First-principles data

Q: What does r²SCAN give for Ca1 Co1 Y2 (C2/m)?
A: The states at the Fermi level is 0.76 per eV per atom.

Task: estimate the r²SCAN result for Zr4W2C3P3 (C2/c).
Answer: states at the Fermi level 0.27 per eV per atom